Simulation summary

crystal	space group	functional	result
Ag₂In₃	P3̄m1	GGA-PBEsol	volume of the unit cell (5 atoms) 110.9 Å³; volume per atom 22.19 Å³
TaWC	Cm	r2SCAN+SOC	volume of the unit cell 234.6 Å³; number of atoms in the cell 18; volume per atom 13.03 Å³
Hg₇In₄	P4/mmm	r²SCAN	volume of the unit cell 292.8 Å³; number of atoms in the cell 11; volume per atom 26.62 Å³
Cs₃KAg₂SbBi	Pm	PET-MAD-S 1.6 (machine-learned potential)	volume of the unit cell (8 atoms) 328.4 Å³; volume per atom 41.05 Å³
CuSbS	Pnma	HSE06	volume of the unit cell 274.7 Å³; number of formula units Z 4
LiSrLaZr₃O₉	P3m1	GGA-PBE	volume of the unit cell 217.7 Å³; number of atoms in the cell 15
WRu₂Ga	P4/mmm	PET-OMAD-S (machine-learned potential)	volume of the unit cell (4 atoms) 55.60 Å³; volume per atom 13.90 Å³
nickel thiophosphate	C2/m	optB86b-vdW	volume of the unit cell 363.0 Å³; number of atoms in the cell 20